DFT results

crystal; space group; functional; result
RbK2Bi; Fm-3m; r²SCAN; cell volume (16 atoms) 654.8 Å³
RbBiIn2I6; R3; r²SCAN+rVV10; "cell volume (hexagonal axes) 1388 Å³; number of atoms in the cell 30; volume per atom 46.25 Å³"
CuPdAg4; Pmmm; HSE06; "cell volume 97.80 Å³; number of atoms in the cell 6"
Hf3Ti3Fe4Ni2; I4/mmm; HISS; "cell volume 341.6 Å³; number of formula units Z 2; volume per atom 14.23 Å³"